O2 S4 Sr1 Ta2 [C2, no. 5] / RS-DDH / calculated VBM–CBM gap 2.8 eV